r²SCAN+rVV10 gives the YB₁₂(110)/Cu(100) interface, fit 4 a work of separation (WoS) of 3.47 J m-2, a shortest interfacial contact distance of 2.11 Å and a contact potential difference (CPD) of 0.825 eV.

r²SCAN predicts that K₅LiGe₂O₇ (P2₁/c, monoclinic) has an electron mass 27° off the [101] direction of 0.48 mₑ and a me* perpendicular to that axis of 0.46 mₑ.

r²SCAN predicts that strontium cobalt zinc nitride (Sr₂CoZnN) (P4/mmm, tetragonal) has a quadrupole asymmetry parameter for zinc of 0.00, a magnitude of the Zn quadrupole coupling constant of 6.64 MHz, a frequency of the uppermost Zn NQR line of 1.99 MHz, a Vzz at the N nucleus of -2.67 ×10²¹ V/m², a quadrupole asymmetry parameter for nitrogen of 0.00 and a magnitude of the N quadrupole coupling constant of 1.32 MHz.

r²SCAN gives the Ta-Ga-Al compound Ta₄GaAl (P4/mcc, tetragonal) a DOS at the Fermi level of 0.53 per eV per atom.